We ran r2SCAN+rVV10 on Cs₂CaHgCl₆ (Fm-3m, cubic) and found that its highest NQR line (Cl) is 9.35 MHz.